Computed values

| Crystal | Space group | Method | Result |
|---|---|---|---|
| Ca7Sb3N2 | Cmmm | r²SCAN | absorptive part of the interband relative permittivity at 3 eV 7.8; absorptive part of the interband relative permittivity at 5 eV 9.3 |
| Mg3RhAg | Cmcm, #63 | r²SCAN | absorptive part of the interband relative permittivity at 3 eV 12; absorptive part of the interband relative permittivity at 5 eV 3.3 |
| Y2Ga2Al | Immm, #71 | r²SCAN | absorptive part of the interband relative permittivity at 3 eV 11; absorptive part of the interband relative permittivity at 5 eV 7.8 |
| TiV3Fe4 | P4/mmm, #123 | r²SCAN | absorptive part of the interband relative permittivity at 3 eV 22; absorptive part of the interband relative permittivity at 5 eV 9.4 |
| Y6InSe5 | C2/m, #12 | r2SCAN+rVV10 | absorptive part of the interband relative permittivity at 3 eV 5.7; absorptive part of the interband relative permittivity at 5 eV 5.7 |
| BaPt4Sn2 | I4/mcm | r²SCAN | absorptive part of the interband relative permittivity at 3 eV 10; absorptive part of the interband relative permittivity at 5 eV 7.6 |
| YAl11 | I41/amd | r²SCAN | absorptive part of the interband relative permittivity at 3 eV 9.8; absorptive part of the interband relative permittivity at 5 eV 2.9 |
| Mg2PdAu5 | Pbam, #55 | r²SCAN | absorptive part of the interband relative permittivity at 3 eV 10; absorptive part of the interband relative permittivity at 5 eV 4.7 |
| Mg2Zn3Ge | R-3m, #166 | r²SCAN | absorptive part of the interband relative permittivity at 3 eV 15; absorptive part of the interband relative permittivity at 5 eV 2.8 |
| ScFeCoB2 | I-4m2, #119 | r²SCAN | absorptive part of the interband relative permittivity at 0.5 eV 53; absorptive part of the interband relative permittivity at 0.75 eV 40; absorptive part of the interband relative permittivity at 1 eV 32; absorptive part of the interband relative permittivity at 1.25 eV 34; absorptive part of the interband relative permittivity at 1.5 eV 30; absorptive part of the interband relative permittivity at 2 eV 22 |
| CaAl4 | I4/mmm | r²SCAN | absorptive part of the interband relative permittivity at 3 eV 22; absorptive part of the interband relative permittivity at 5 eV 3.7 |
| YPtAs | P63/mmc, #194 | r²SCAN | absorptive part of the interband relative permittivity at 3 eV 11; absorptive part of the interband relative permittivity at 5 eV 9.2 |